Simulation summary

monoclinic La-Cu-Ga compound La₂Cu₇Ga₃ (space group P2/m) | r²SCAN (remark: metallic, and in good metals electrons carry most of the heat) | electronic thermal conductivity from the Wiedemann–Franz law at 300 K: 32 W/mK | B/G: 2.25 | vl: 4.58 km/s | transverse sound velocity: 2.42 km/s | average sound velocity: 2.71 km/s | θ_Debye: 317 K | minimum lattice thermal conductivity: 0.81 W/mK
tetragonal Zr-Ru-Cu compound Zr₄RuCu (space group P4/mmm) | r²SCAN (remark: metallic, and in good metals electrons carry most of the heat) | electronic thermal conductivity from the Wiedemann–Franz law at 300 K: 30 W/mK | B/G: 2.24 | vl: 5.15 km/s | transverse sound velocity: 2.72 km/s | average sound velocity: 3.05 km/s | θ_Debye: 338 K | minimum lattice thermal conductivity: 0.82 W/mK
V6NiIr (space group Pm-3) | r²SCAN (remark: metallic, and in good metals electrons carry most of the heat) | electronic thermal conductivity from the Wiedemann–Franz law at 300 K: 11 W/mK | B/G: 2.08 | vl: 6.58 km/s | transverse sound velocity: 3.56 km/s | average sound velocity: 3.97 km/s | θ_Debye: 503 K | minimum lattice thermal conductivity: 1.4 W/mK
Hf2Nb2Zn (space group I4/mmm) | r²SCAN (remark: metallic, and in good metals electrons carry most of the heat) | electronic thermal conductivity from the Wiedemann–Franz law at 300 K: 20 W/mK | B/G: 2.65 | vl: 4.28 km/s | transverse sound velocity: 2.14 km/s | average sound velocity: 2.41 km/s | θ_Debye: 269 K | minimum lattice thermal conductivity: 0.67 W/mK
MgTi4InN2 (space group P-6m2) | r²SCAN (remark: metallic, and in good metals electrons carry most of the heat) | electronic thermal conductivity from the Wiedemann–Franz law at 300 K: 11 W/mK | B/G: 1.42 | vl: 6.88 km/s | transverse sound velocity: 4.15 km/s | average sound velocity: 4.58 km/s | θ_Debye: 560 K | minimum lattice thermal conductivity: 1.4 W/mK
hexagonal Ti-Ta-Al compound TiTaAl (space group P6₃/mmc) | r²SCAN (remark: metallic, and in good metals electrons carry most of the heat) | electronic thermal conductivity from the Wiedemann–Franz law at 300 K: 23 W/mK | B/G: 1.66 | vl: 5.74 km/s | transverse sound velocity: 3.32 km/s | average sound velocity: 3.69 km/s | θ_Debye: 431 K | minimum lattice thermal conductivity: 1.1 W/mK
monoclinic tantalum niobium carbide Ta₂NbC₂ (space group C2/c) | r²SCAN (remark: metallic, and in good metals electrons carry most of the heat) | electronic thermal conductivity from the Wiedemann–Franz law at 300 K: 38 W/mK | B/G: 1.80 | vl: 6.02 km/s | transverse sound velocity: 3.40 km/s | average sound velocity: 3.78 km/s | θ_Debye: 479 K | minimum lattice thermal conductivity: 1.3 W/mK
Ti4InSiC2 (space group P-6m2) | r²SCAN (remark: metallic, and in good metals electrons carry most of the heat) | electronic thermal conductivity from the Wiedemann–Franz law at 300 K: 33 W/mK | B/G: 1.33 | vl: 7.58 km/s | transverse sound velocity: 4.64 km/s | average sound velocity: 5.12 km/s | θ_Debye: 634 K | minimum lattice thermal conductivity: 1.6 W/mK